Within r2SCAN+D3(BJ), W3SeS4Te (Cm, No. 8) is found to have a conventional cell volume (Z = 2) of 356.5 Å³.
Within LDA, Ti2ZnN (P63/mmc) is found to have a conventional cell volume (Z = 2) of 99.12 Å³ and a volume per atom of 12.39 Å³.
Within r²SCAN, the Ca-Pt-Au-Al compound Ca2Pt5AuAl4 (Cmmm, No. 65) is found to have a conventional cell volume (24 atoms) of 429.4 Å³ and a volume per atom of 17.89 Å³.
the Ti-Mo-Pt compound Ti5MoPt4 (P4/mmm, No. 123) was studied in r²SCAN, where its conventional cell volume equals 157.0 Å³ and its number of atoms in the cell equals 10.
the Th-Cu-Hg compound ThCu4Hg (F-43m, No. 216) was studied in r²SCAN, where its conventional cell volume (Z = 4) equals 388.3 Å³ and its volume per atom equals 16.18 Å³.
Within r²SCAN, the cesium manganese iron oxide CsMnFeO6 (P-31m, No. 162) (remark: not the ground state) is found to have a conventional cell volume (Z = 2) of 276.8 Å³ and a volume per atom of 15.38 Å³.
Within rigid-ion Morse (force field), SnSi3O8 (C2) is found to have a conventional cell volume (24 atoms) of 354.6 Å³ and a volume per atom of 14.77 Å³.
the tin antimonide SnSb (Pmna, No. 53) was studied in PBEsol, where its conventional cell volume equals 220.9 Å³, its number of formula units Z equals 4 and its volume per atom equals 27.61 Å³.
graphite (C) (P6_3/mmc, No. 194) was studied in LDA, where its conventional cell volume (4 atoms) equals 34.26 Å³.
Within MACE-MPA-0 (machine-learned potential), the nickel palladium silicide NiPdSi (P-62m, No. 189) is found to have a conventional cell volume (9 atoms) of 115.3 Å³.
Within LDA, the magnesium nickel phosphide MgNi2P2 (I4/mmm, No. 139) is found to have a conventional cell volume of 128.0 Å³ and a number of atoms in the cell of 10.
the Sc-Ru-Ga-Zn compound Sc3RuGa2Zn3 (P-62m, No. 189) was studied in HSE06, where its conventional cell volume (9 atoms) equals 158.7 Å³.